{"compound": "Fe3GaSi2", "space_group": "P6/mmm, #191", "method": "r²SCAN", "a [Å]": 4.915, "lattice constant c [Å]": 3.870, "mass per unit volume [g/cc]": 6.017, "mean nearest-neighbor separation [Å]": 2.409, "d_min(Si–first shell) [Å]": 2.400, "largest Si–ligand distance in the first coordination shell [Å]": 2.400}
{"compound": "CaFe2O4-type CaGa2O4", "method": "GW (G₀W₀@r2SCAN)", "theoretical Eg^dir [eV]": 5.84, "quasiparticle renormalization factor Z at the VBM": 0.79, "Z(CBM)": 0.84, "bandgap calculated with spin–orbit coupling (SOC) [eV]": 5.70, "theoretical minimum vertical band gap in the presence of SOC [eV]": 5.84}
{"compound": "Zn2AlO2N", "space_group": "Cmc21, #36", "system": "point defect Vac_O", "method": "r2SCAN with HSE06 band edges", "remark": "further charges may be stable", "(+2/0) level relative to the valence band maximum [eV]": 1.53, "(+2/0) level's depth below the conduction band minimum [eV]": 1.78}
{"compound": "Li2SiO3", "space_group": "Cmc21, #36", "method": "r2SCAN+rVV10", "bulk modulus B [GPa]": 86}